Co3Ni4 (space group R3), +1.5% shear deformation between [1-100] and [0001] / PBEsol+DMFT / Sommerfeld coefficient 129.29 mJ/(mol K²)